compound	symmetry	case	theory	result
AlScB$_2$O$_6$	C2/c	-	DFT-r2SCAN	total magnetic moment per atom 0.0 μB per atom
CdHoIO$_6$	P-31c	-	DFT-PBE	ρ 6.77 g/cm³
TaSe$_2$ (tantalum selenide)	-	two-dimensional crystal, double layer, 180° relative rotation, Se facing a hollow of the other layer	r²SCAN+rVV10	electronic density of states near the Fermi level (within about 0.2 eV) 0.759 states/eV per atom; interlayer binding energy of the bilayer 0.343 J/m^2
ZrCoGe (zirconium cobalt germanide)	P4/nmm	non-spin-polarized	DFT-r2SCAN	volume 16 Å^3/atom